First-principles data

WHgS2 in P-6m2, compare: mixture by DFT (PBEsol) => PBEsol equilibrium volume 19.72 Å3/atom, formation energy calculated with the PBEsol functional -0.660 eV per atom